[r2SCAN+rVV10] BaSrPdZn (R3m): barium 5p occupation number per atom = 6.0, band center ε_5p − EF of occupied Ba states = -14.36 eV, palladium 4d occupation number per atom = 9.7, band center ε_4d − EF of occupied Pd states = -3.11 eV, zinc 3d occupation number per atom = 10, band center ε_3d − EF of occupied Zn states = -7.52 eV
[r2SCAN+rVV10] C15H9Cl2NO3 (P-1): carbon 2p occupation number per atom = 2.7, band center ε_2p − E_VBM of occupied C states = -4.88 eV, hydrogen 1s occupation number per atom = 0.7, band center ε_1s − E_VBM of occupied H states = -5.82 eV, oxygen 2p occupation number per atom = 4.4, band center ε_2p − E_VBM of occupied O states = -3.40 eV